{"formula": "monoclinic K2Mn2O3", "sg": "No. 14", "xc": "r²SCAN+U", "net magnetic moment per formula unit [μB]": 0.00}
{"formula": "rhombohedral CoMnSSe", "sg": "No. 160", "xc": "DFT (PBEsol)", "remark": "another spin order may be lower", "net magnetic moment per formula unit [μB]": 1.03}
{"formula": "tetragonal LaCo2SiAs", "sg": "No. 107", "xc": "DFT (PBEsol)", "remark": "another spin order may be lower", "net magnetic moment per formula unit [μB]": 1.23}
{"formula": "monoclinic Mg2NiNb2O8", "sg": "No. 15", "xc": "r2SCAN meta-GGA", "remark": "the magnetic order is undecided", "net magnetic moment per formula unit [μB]": 2.00}
{"formula": "Rb32AcTi7O31F", "sg": "P1", "xc": "r2SCAN meta-GGA", "net magnetic moment per formula unit [μB]": 0.00}
{"formula": "trigonal V4ZrS10", "sg": "No. 164", "xc": "rev-vdW-DF2", "remark": "another spin order may be lower", "net magnetic moment per formula unit [μB]": 2.60}
{"formula": "trigonal ZnHfN2", "sg": "No. 156", "xc": "r2SCAN meta-GGA", "net magnetic moment per formula unit [μB]": 0.00}
{"formula": "tetragonal magnesium germanium phosphide (MgGeP2)", "sg": "No. 122", "xc": "r²SCAN+rVV10", "net magnetic moment per formula unit [μB]": 0.00}
{"formula": "cubic CoIn", "sg": "No. 221", "xc": "WC", "net magnetic moment per formula unit [μB]": 0.38}
{"formula": "trigonal MnCu2P2", "sg": "No. 164", "xc": "r2SCAN meta-GGA", "net magnetic moment per formula unit [μB]": 3.41}
{"formula": "TlV3O8", "sg": "P21/m", "xc": "r²SCAN+rVV10", "net magnetic moment per formula unit [μB]": 0.00}
{"formula": "Ba3Mn2O7", "sg": "I4/mmm", "xc": "r2SCAN meta-GGA", "remark": "other calculations of this phase find no net moment", "net magnetic moment per formula unit [μB]": 6.19}